Calculated properties

Calculations on rhombohedral HfNb(PO4)3 (space group R3c) with DFT-r2SCAN yield an ab-plane effective electron mass of 3.5 m₀ and an effective mass of electrons along the crystallographic c axis of 3.0 m₀.